First-principles data

r2SCAN gives Al₆Mn₆Zr in Imm2 a calculated VBM–CBM gap of 0.0 eV.

LDA+SOC predicts that IrTlTe₂ in P3̄m1 (remark: without LO-TO splitting) has a highest optical phonon frequency at Γ of 183 cm^-1.